Q: What does r2SCAN+rVV10 shifted to the HSE06 gap give for C12H8CoN8 in P-1?
A: The onset of direct absorption at 1 per μm is 2.87 eV, the computed onset above band gap is 0.05 eV, the onset of direct absorption at 10 per μm is 4.25 eV, the direct absorption at 589 nm is 0.00 per μm and the efficiency of an ideal solar cell 0.5 μm thick by direct absorption is 5.4 %.

Q: What does HISS give for Al2Se3 in I4_1md?
A: The computed band gap is 3.93 eV.
Experimentally, Al2Se3 (α) has a band gap of 3.1 eV.